Calculated properties

chalcopyrite CdSiAs<sub>2</sub>
functional: r2SCAN meta-GGA
vibrational entropy at 50 K: 18.8 J/(mol K)
vibrational entropy at 100 K: 48.8 J/(mol K)
vibrational entropy at 200 K: 98.0 J/(mol K)
vibrational entropy at 298 K: 132.4 J/(mol K)
vibrational entropy at 600 K: 198.8 J/(mol K)
vibrational entropy at 1000 K: 248.8 J/(mol K)
lab value: standard entropy = 150.8 J/(mol K)

LiP5 (Pna21)
functional: r2SCAN meta-GGA
vibrational entropy at 50 K: 11.4 J/(mol K)
vibrational entropy at 100 K: 38.4 J/(mol K)
vibrational entropy at 200 K: 94.8 J/(mol K)
vibrational entropy at 298 K: 141.0 J/(mol K)
vibrational entropy at 600 K: 236.4 J/(mol K)
vibrational entropy at 1000 K: 310.2 J/(mol K)

trigonal Y<sub>6</sub>NiSi<sub>2</sub>S<sub>14</sub> (No. 143)
functional: r2SCAN meta-GGA
vibrational entropy at 50 K: 48 J/(mol K)
vibrational entropy at 100 K: 182 J/(mol K)
vibrational entropy at 200 K: 442 J/(mol K)
vibrational entropy at 298 K: 635 J/(mol K)
vibrational entropy at 600 K: 1010 J/(mol K)
vibrational entropy at 1000 K: 1297 J/(mol K)

orthorhombic Cu<sub>2</sub>ZnGeTe<sub>2</sub>S<sub>2</sub> (No. 42)
functional: r2SCAN meta-GGA
vibrational entropy at 50 K: 40.0 J/(mol K)
vibrational entropy at 100 K: 108.0 J/(mol K)
vibrational entropy at 200 K: 215.2 J/(mol K)
vibrational entropy at 298 K: 288.0 J/(mol K)
vibrational entropy at 600 K: 422.4 J/(mol K)
vibrational entropy at 1000 K: 524.0 J/(mol K)

Sr6CoRu2O12 (C2/m)
functional: r2SCAN+U
vibrational entropy at 50 K: 36 J/(mol K)
vibrational entropy at 100 K: 136 J/(mol K)
vibrational entropy at 200 K: 340 J/(mol K)
vibrational entropy at 298 K: 500 J/(mol K)
vibrational entropy at 600 K: 830 J/(mol K)
vibrational entropy at 1000 K: 1088 J/(mol K)

P2S7 (P-1)
functional: r2SCAN+rVV10
vibrational entropy at 50 K: 32.4 J/(mol K)
vibrational entropy at 100 K: 83.7 J/(mol K)
vibrational entropy at 200 K: 173.7 J/(mol K)
vibrational entropy at 298 K: 243.0 J/(mol K)
vibrational entropy at 600 K: 384.3 J/(mol K)
vibrational entropy at 1000 K: 495.0 J/(mol K)

orthorhombic YCrTiO<sub>5</sub> (No. 55)
functional: r2SCAN+U
vibrational entropy at 50 K: 4.8 J/(mol K)
vibrational entropy at 100 K: 25.6 J/(mol K)
vibrational entropy at 200 K: 81.6 J/(mol K)
vibrational entropy at 298 K: 133.6 J/(mol K)
vibrational entropy at 600 K: 251.2 J/(mol K)
vibrational entropy at 1000 K: 348.0 J/(mol K)

Tb2S3 (Pnma)
functional: r2SCAN meta-GGA
vibrational entropy at 50 K: 15.5 J/(mol K)
vibrational entropy at 100 K: 50.5 J/(mol K)
vibrational entropy at 200 K: 113.0 J/(mol K)
vibrational entropy at 298 K: 157.5 J/(mol K)
vibrational entropy at 600 K: 241.0 J/(mol K)
vibrational entropy at 1000 K: 303.5 J/(mol K)

monoclinic Sr<sub>6</sub>MgRu<sub>2</sub>O<sub>12</sub> (No. 12)
functional: r2SCAN meta-GGA
vibrational entropy at 50 K: 34 J/(mol K)
vibrational entropy at 100 K: 130 J/(mol K)
vibrational entropy at 200 K: 328 J/(mol K)
vibrational entropy at 298 K: 485 J/(mol K)
vibrational entropy at 600 K: 811 J/(mol K)
vibrational entropy at 1000 K: 1069 J/(mol K)

NiSnTeO6 (P-31c)
functional: r2SCAN+U
vibrational entropy at 50 K: 5.4 J/(mol K)
vibrational entropy at 100 K: 27.9 J/(mol K)
vibrational entropy at 200 K: 89.1 J/(mol K)
vibrational entropy at 298 K: 145.8 J/(mol K)
vibrational entropy at 600 K: 277.2 J/(mol K)
vibrational entropy at 1000 K: 385.2 J/(mol K)

rhombohedral CuTaF<sub>6</sub> (No. 148)
functional: r2SCAN meta-GGA
vibrational entropy at 50 K: 40.0 J/(mol K)
vibrational entropy at 100 K: 95.2 J/(mol K)
vibrational entropy at 200 K: 182.4 J/(mol K)
vibrational entropy at 298 K: 245.6 J/(mol K)
vibrational entropy at 600 K: 372.8 J/(mol K)
vibrational entropy at 1000 K: 471.2 J/(mol K)

CaV4O10 (Pmm2)
functional: r2SCAN+U
vibrational entropy at 100 K: 68 J/(mol K)
vibrational entropy at 200 K: 177 J/(mol K)
vibrational entropy at 298 K: 274 J/(mol K)
vibrational entropy at 600 K: 489 J/(mol K)
vibrational entropy at 1000 K: 669 J/(mol K)

SrTe2F10 (C2/c)
functional: r2SCAN+rVV10
vibrational entropy at 50 K: 43 J/(mol K)
vibrational entropy at 100 K: 120 J/(mol K)
vibrational entropy at 200 K: 254 J/(mol K)
vibrational entropy at 298 K: 356 J/(mol K)
vibrational entropy at 600 K: 563 J/(mol K)
vibrational entropy at 1000 K: 724 J/(mol K)

monoclinic Ba<sub>4</sub>Fe<sub>2</sub>WMoO<sub>12</sub> (No. 5)
functional: r2SCAN+U
vibrational entropy at 50 K: 38 J/(mol K)
vibrational entropy at 100 K: 136 J/(mol K)
vibrational entropy at 200 K: 326 J/(mol K)
vibrational entropy at 298 K: 476 J/(mol K)
vibrational entropy at 600 K: 786 J/(mol K)
vibrational entropy at 1000 K: 1032 J/(mol K)

Sr2DyRuO6 (P21/c)
functional: r2SCAN meta-GGA
vibrational entropy at 50 K: 18 J/(mol K)
vibrational entropy at 100 K: 66 J/(mol K)
vibrational entropy at 200 K: 159 J/(mol K)
vibrational entropy at 298 K: 234 J/(mol K)
vibrational entropy at 600 K: 389 J/(mol K)
vibrational entropy at 1000 K: 512 J/(mol K)

benitoite-type BaSi<sub>4</sub>O<sub>9</sub>
functional: r2SCAN meta-GGA
vibrational entropy at 50 K: 14 J/(mol K)
vibrational entropy at 100 K: 49 J/(mol K)
vibrational entropy at 200 K: 129 J/(mol K)
vibrational entropy at 298 K: 203 J/(mol K)
vibrational entropy at 600 K: 385 J/(mol K)
vibrational entropy at 1000 K: 546 J/(mol K)